{"compound": "melt-quenched amorphous La0.5Pb0.5O1.25", "method": "r2SCAN+rVV10", "remark": "a learned potential made the glass; the cells have voids; this method failed its lab check; its conductivities tend to be low", "Allen-Feldman thermal conductivity (100 K) [W/(m K)]": 0.271, "Allen-Feldman thermal conductivity (150 K) [W/(m K)]": 0.350, "Allen-Feldman thermal conductivity (200 K) [W/(m K)]": 0.402, "Allen-Feldman thermal conductivity (250 K) [W/(m K)]": 0.436, "Allen-Feldman thermal conductivity (400 K) [W/(m K)]": 0.484, "Allen-Feldman thermal conductivity (500 K) [W/(m K)]": 0.498}
{"compound": "Fe3Al2Si4 (001) (Cmcm)/Cu (100) (Fm-3m) junction, lattice match 4", "method": "r2SCAN+rVV10", "work of separation [J/m²]": 3.09, "shortest distance across [Å]": 2.20, "contact potential [eV]": -0.0193}
{"compound": "NaBeAsO4", "space_group": "I-4, #82", "method": "DFT-r2SCAN", "bulk modulus [GPa]": 66}
{"compound": "VMoCo8", "space_group": "P4/m", "method": "BLYP", "remark": "doubtful: it includes the strain energy of another functional's geometry", "energy of formation [eV per atom]": 0.00}